[HSE06] SiBrF3 (space group R3m, #160): calculated minimum direct energy gap = 6.97 eV, crystal density = 1.71 g/cm3, energy above the lowest-energy combination of other phases = 21 meV atom⁻¹
[r²SCAN] K2OsBr6 (space group I4/mmm): calculated minimum direct energy gap = 0.43 eV
[r²SCAN+U] Fe4F13 (iron fluoride) (space group Cm, #8): calculated minimum direct energy gap = 2.31 eV
[r²SCAN] KGa(CO3)2 (space group R-3, #148): calculated minimum direct energy gap = 5.33 eV
[HSE06] BeCO3 (space group R-3c): calculated minimum direct energy gap = 6.88 eV, crystal density = 3.22 g/cm3, energy above the lowest-energy combination of other phases = 314 meV atom⁻¹
[HSE06] ScSI (space group Pmmn, #59): calculated minimum direct energy gap = 2.62 eV
[HSE06] Y3BiO4Cl4 (space group Pmm2, #25): calculated minimum direct energy gap = 5.38 eV
[HSE06] β-HgO2: calculated minimum direct energy gap = 2.14 eV
[r²SCAN+U+rVV10] MnVO4 (space group C2/m): calculated minimum direct energy gap = 1.56 eV
[HSE06] GeSeS (space group Cc, #9): calculated minimum direct energy gap = 3.25 eV, crystal density = 3.81 g/cm3; vs experiment: GeSeS (β): density = 3.6 g/cm³ (phase obtained by shock compression)
[HSE06] NaBiTi2O6 (space group P4mm): calculated minimum direct energy gap = 3.99 eV; vs experiment: Na0.5Bi0.5TiO3 (alloy, R3c): optical gap = 3.03 eV (ceramic, direct-gap Tauc extrapolation, UV-visible Tauc plot)
[r²SCAN] cubic K3Bi (space group Fm-3m): calculated minimum direct energy gap = 0.71 eV
[r²SCAN+rVV10] Li2ZnCl4 (lithium zinc chloride) (space group I-42m, #121): calculated minimum direct energy gap = 5.48 eV
[r²SCAN+rVV10] NaFePdF6 (sodium iron palladium fluoride) (space group R3, #146): calculated minimum direct energy gap = 2.08 eV
[HSE06] LiAlSiSe4 (space group I-4, #82): calculated minimum direct energy gap = 3.62 eV
[HSE06] In2GeAs2 (space group Imm2, #44): calculated minimum direct energy gap = 0.27 eV